compound; space group; functional; result
monoclinic WO2(SeO3); Cc; r2SCAN; "nearest neighbours (Se–O) 1.65 Å; nearest neighbours (W–O) 1.70 Å"
monoclinic lithium cobalt fluoride (Li2CoF5); C2/c; r²SCAN+U; "nearest neighbours (Co–F) 1.84 Å; nearest neighbours (Li–F) 1.90 Å"
tetragonal intermetallic Ca4PdAg3; P4/mmm; r2SCAN; "nearest neighbours (Ca–Pd) 3.07 Å; nearest neighbours (Ca–Ag) 3.18 Å"
orthorhombic intermetallic HfZr2Pd5; Pbam; r2SCAN; "nearest neighbours (Zr–Pd) 2.69 Å; nearest neighbours (Hf–Pd) 2.74 Å; nearest neighbours (Pd–Pd) 2.76 Å"
RbPt2Se3; R-3m; r²SCAN+rVV10; "nearest neighbours (Pt–Se) 2.45 Å; nearest neighbours (Rb–Pt) 3.41 Å"
monoclinic intermetallic Ca3Ag7Ga4; C2/m; r2SCAN; "nearest neighbours (Ag–Ga) 2.61 Å; nearest neighbours (Ca–Ag) 3.10 Å"
rhombohedral cesium yttrium manganese chloride (Cs2YMn3Cl12); R-3m; r²SCAN+U+rVV10; "nearest neighbours (Mn–Cl) 2.42 Å; nearest neighbours (Y–Cl) 2.64 Å; nearest neighbours (Cs–Cl) 3.82 Å"
alpha-AgSbS2; C2/c; r2SCAN; "nearest neighbours (Ag–S) 2.39 Å; nearest neighbours (Sb–S) 2.45 Å"
rhombohedral gallium tin antimonide (GaSn4Sb5); R3m; r²SCAN+rVV10; "nearest neighbours (Ga–Sb) 2.62 Å; nearest neighbours (Sn–Sb) 2.81 Å"
monoclinic C6H15BrN2O4; P2_1; r²SCAN+rVV10; "nearest neighbours (H–N) 1.03 Å; nearest neighbours (C–H) 1.09 Å; nearest neighbours (H–O) 1.10 Å; nearest neighbours (C–O) 1.23 Å; nearest neighbours (H–Br) 2.31 Å"
tetragonal intermetallic Mg4Rh5Ga; P4/mmm; r2SCAN; "nearest neighbours (Rh–Ga) 2.59 Å; nearest neighbours (Mg–Rh) 2.66 Å"
tetragonal lanthanum palladium platinum silicide (LaPdPtSi2); P4/nmm; r2SCAN; "nearest neighbours (Pt–Si) 2.46 Å; nearest neighbours (Pd–Si) 2.50 Å; nearest neighbours (La–Si) 3.24 Å"
Y5Si2Bi; I4/mcm; r2SCAN; "nearest neighbours (Y–Si) 2.89 Å; nearest neighbours (Y–Bi) 3.34 Å"
tetragonal intermetallic La2PdGa10; I4/mmm; r2SCAN; "nearest neighbours (Ga–Ga) 2.44 Å; nearest neighbours (Pd–Ga) 2.58 Å; nearest neighbours (La–Ga) 3.30 Å"
Hg7O3Cl2; Pbcm; r2SCAN; "nearest neighbours (Hg–O) 2.03 Å; nearest neighbours (Hg–Cl) 2.53 Å"
orthorhombic calcium copper oxide (Ca2CuO3); Immm; r2SCAN; "nearest neighbours (Cu–O) 1.89 Å; nearest neighbours (Ca–O) 2.31 Å"